Formula, Symmetry, Theory, Result
Tm3GeC, "Cmcm, no. 63", r²SCAN, shear modulus 58 GPa; Young's modulus 143 GPa
FeAl2, Fddd, r²SCAN, shear modulus 84.5 GPa; Young's modulus 205 GPa; Poisson ratio 0.21; density 4.66 g/cm³; hydrostatic bulk modulus 119 GPa; universal anisotropy index 0.67